First-principles data

Crystal & Space group & Functional & Result \\
\hline
MgPdV2O6 & No. 1 & r2SCAN+U & unit cell volume (10 atoms) 108.0 Å³ \\
Ca2CrOsO6 & No. 148 & DFT-r2SCAN & unit cell volume (hexagonal axes, Z = 3) 335.1 Å³; volume per atom 11.17 Å³ \\
SnPb5Ge6 & No. 115 & PET-OMAD-S (machine-learned potential) & unit cell volume (Z = 1) 373.4 Å³ \\
Cu6InSn & P-6m2 & r2SCAN+D3(BJ) & unit cell volume 109.0 Å³; number of atoms in the cell 8 \\
SrHfP2 & R-3m & DFT-r2SCAN & unit cell volume (hexagonal axes, 12 atoms) 272.8 Å³ \\
Al2Si2TeSe & No. 10 & r2SCAN+rVV10 & unit cell volume 304.3 Å³; number of formula units Z 2 \\
Sn3Ge2Se10 & No. 12 & r2SCAN+D3(BJ) & unit cell volume 748.1 Å³; number of atoms in the cell 30; volume per atom 24.94 Å³ \\
Ca2InNiO5 & Ima2 & PBE+U & unit cell volume (Z = 4) 470.2 Å³ \\
ZrPt6Si4 & No. 187 & BEEF-vdW & unit cell volume (11 atoms) 172.3 Å³; volume per atom 15.66 Å³ \\
HfTi3In2Al2 & No. 107 & r2SCAN+rVV10+SOC & unit cell volume 286.8 Å³; number of formula units Z 2 \\
Ba2Pt4AgBi3 & No. 115 & r2SCAN+rVV10 & unit cell volume 250.6 Å³; number of formula units Z 1; volume per atom 25.06 Å³ \\
Mg2TeSO8 & P-4m2 & MS1 & unit cell volume (Z = 1) 275.3 Å³ \\